DFT results

Q: What does r2SCAN+rVV10 give for amorphous 95Al<sub>2</sub>O<sub>3</sub>–5Ta<sub>2</sub>O<sub>5</sub> (mol%) (remark: a learned potential made the glass)?
A: The density is 3.54 g/cm³.

Task: estimate the r²SCAN result for CdAlSbTe (Pmm2).
Answer: density 5.01 g/cm³ and cohesive energy 2.72 eV/atom

Task: estimate the r²SCAN result for Co<sub>68</sub>Nb<sub>18</sub>Sc<sub>14</sub> amorphous alloy (remark: a learned potential made the glass).
Answer: density 7.73 g/cm³

Q: What does r2SCAN+rVV10 give for amorphous 38BaO–38HfO<sub>2</sub>–24ZrO<sub>2</sub> (mol%) (remark: a learned potential made the glass)?
A: The density is 6.602 g/cm³, the Young's modulus is 75.941 GPa, the mean coordination of the cations is 6.354, the mean bond length is 2.383 Å and the formation energy is -3.546 eV/atom.

Q: What does r2SCAN+U give for HfMoO<sub>4</sub> (P2/c)?
A: The density is 7.84 g/cm³ and the energy above competing phases is 68 meV/atom.

Q: What does r²SCAN give for HfTaP (Pnma)?
A: The density is 13.03 g/cm³, the energy above competing phases is -53 meV/atom, the cohesive energy is 6.97 eV/atom and the states at Fermi level is 0.45 per eV per atom.

Q: What does r²SCAN give for Sr<sub>2</sub>Si<sub>5</sub>N<sub>8</sub> (Pmn2<sub>1</sub>)?
A: The density is 3.90 g/cm³, the energy above competing phases is -48 meV/atom and the cohesive energy is 5.74 eV/atom.

Q: What does GGA-PBEsol give for CaCoAuGe<sub>2</sub> (I-4m2)?
A: The density is 8.213 g/cm³, the mean distance to the nearest neighbour is 2.616 Å, the lattice constant a is 4.138 Å, the lattice constant c is 10.42 Å and the mean distance from Ge to its 5 nearest neighbours is 2.479 Å.

Q: What does r2SCAN+rVV10 give for amorphous 64.5Al<sub>2</sub>O<sub>3</sub>–12.7Lu<sub>2</sub>O<sub>3</sub>–18.2MgO–4.5La<sub>2</sub>O<sub>3</sub> (mol%) (remark: a learned potential made the glass)?
A: The density is 4.327 g/cm³, the Young's modulus is 130.201 GPa, the mean coordination of the cations is 4.824, the mean bond length is 1.951 Å and the formation energy is -3.303 eV/atom.

Q: What does r²SCAN give for Ba<sub>2</sub>MgPd<sub>4</sub>As<sub>3</sub> (P-4m2)?
A: The density is 7.43 g/cm³.

Q: What does GGA-PBEsol give for Pb<sub>2</sub>TeSe (P4mm)?
A: The density is 8.731 g/cm³, the mean distance to the nearest neighbour is 3.058 Å, the lattice constant a is 5.421 Å, the lattice constant c is 4.019 Å and the mean distance from the Pb site to its first shell of neighbours is 3.381 Å.

Q: What does r2SCAN+rVV10 give for AuSiNS (Pbca)?
A: The density is 7.01 g/cm³, the energy above competing phases is 231 meV/atom and the cohesive energy is 4.65 eV/atom.

Task: estimate the GGA-PBEsol result for In<sub>3</sub>PSb<sub>2</sub> (Cm).
Answer: density 6.804 g/cm³, mean distance to the nearest neighbour 2.754 Å, lattice constant b 5.632 Å, lattice constant c 8.492 Å and mean distance from the P site to its 6 nearest neighbours 2.850 Å

Q: What does HSEsol give for Pb15GdPS15 (I4mm)?
A: The density is 7.64 g/cm³ and the energy above competing phases is 14 meV/atom.

Q: What does a learned potential give for amorphous 48.3SiO<sub>2</sub>–36.8MgO–14.9Ta<sub>2</sub>O<sub>5</sub> (mol%)?
A: The density is 4.132 g/cm³, the number density is 73.198 atoms/nm³ and the mean coordination of the cations is 4.686.

Task: estimate the r2SCAN+rVV10 result for AgCu<sub>2</sub>SbO<sub>4</sub> (Amm2).
Answer: density 6.35 g/cm³, energy above competing phases 130 meV/atom, cohesive energy 4.08 eV/atom and states at Fermi level 0.02 per eV per atom

Task: estimate the r2SCAN+U result for CaMnAl2O6 (Cmcm).
Answer: density 3.57 g/cm³ and energy above competing phases 13 meV/atom

Q: What does HSE give for Ge<sub>2</sub>C<sub>3</sub> (C2/m)?
A: The density is 5.620 g/cm³, the mean distance to the nearest neighbour is 1.760 Å, the lattice constant a is 15.74 Å, the lattice constant b is 3.114 Å, the lattice constant c is 4.552 Å and the β of the conventional cell is 106.2 °.

Task: estimate the r²SCAN result for V<sub>2</sub>AlN (P6<sub>3</sub>/mmc).
Answer: density 5.168 g/cm³, mean distance to the nearest neighbour 2.172 Å, lattice constant a 2.838 Å, lattice constant c 13.17 Å and mean distance from the V site to its 3 nearest neighbours 1.994 Å

Task: estimate the r²SCAN result for Ti<sub>4</sub>AgIn (P4/mmm).
Answer: density 6.41 g/cm³, energy above competing phases 31 meV/atom, cohesive energy 4.11 eV/atom and states at Fermi level 0.67 per eV per atom

Q: What does r2SCAN+D3(BJ) give for Cd<sub>2</sub>Al<sub>2</sub>O<sub>4</sub>Se (P-3m1)?
A: The density is 5.798 g/cm³, the mean distance to the nearest neighbour is 2.000 Å, the lattice constant a is 3.436 Å, the lattice constant c is 11.81 Å and the mean distance from the O site to its first shell of neighbours is 1.908 Å.

Q: What does r2SCAN+rVV10 give for Bi<sub>4</sub>As<sub>2</sub>S<sub>3</sub> (C2/m)?
A: The density is 7.37 g/cm³, the energy above competing phases is 42 meV/atom, the cohesive energy is 3.07 eV/atom and the states at Fermi level is 0.01 per eV per atom.

Task: estimate the r2SCAN+rVV10 result for Mg3SbN (Pm-3m).
Answer: density 4.26 g/cm³, energy above competing phases -57 meV/atom and cohesive energy 3.39 eV/atom

Q: What does r2SCAN+rVV10 give for HgCd2SeS2 (Cmc21)?
A: The density is 5.98 g/cm³, the energy above competing phases is 29 meV/atom and the cohesive energy is 2.62 eV/atom.

Q: What does r2SCAN+rVV10 give for MgReB<sub>4</sub> (Pbam) (spin polarization neglected)?
A: The density is 7.36 g/cm³, the cohesive energy is 6.01 eV/atom and the states at Fermi level is 0.235 per eV per atom.

Task: estimate the r2SCAN+rVV10 result for EuDyCuS<sub>3</sub> (Pnma).
Answer: density 6.30 g/cm³ and energy above competing phases -17 meV/atom

Task: estimate the r2SCAN+rVV10 result for C40H24F4N2O8Ru2 (P-1).
Answer: density 1.64 g/cm³

Task: estimate the r²SCAN result for Sc(AsF<sub>6</sub>)F<sub>2</sub> (P-1).
Answer: density 3.24 g/cm³, energy above competing phases -17 meV/atom and cohesive energy 4.44 eV/atom

Q: What does r²SCAN give for SrCaFeRuO<sub>6</sub> (P2<sub>1</sub>)?
A: The density is 5.47 g/cm³, the cohesive energy is 5.37 eV/atom and the states at Fermi level is 0.106 per eV per atom.

Q: What does r²SCAN give for CoPtCu3Al3 (P4mm)?
A: The density is 8.671 g/cm³, the mean distance to the nearest neighbour is 2.509 Å, the lattice constant a is 2.943 Å, the lattice constant c is 11.62 Å and the mean distance from the Cu site to its first shell of neighbours is 2.701 Å.

Q: What does r²SCAN give for Sc<sub>6</sub>P<sub>3</sub>Sb<sub>2</sub>Bi (C2/m)?
A: The density is 5.087 g/cm³, the mean distance to the nearest neighbour is 2.741 Å, the lattice constant a is 17.48 Å, the lattice constant b is 3.925 Å, the lattice constant c is 8.047 Å and the β of the conventional cell is 105.4 °.

Q: What does GGA-PBEsol give for Ti4ZnCd (Pmmn)?
A: The density is 6.156 g/cm³, the mean distance to the nearest neighbour is 2.742 Å, the lattice constant a is 2.785 Å, the lattice constant b is 12.88 Å, the lattice constant c is 5.554 Å and the mean distance from the Zn site to its 12 nearest neighbours is 2.898 Å.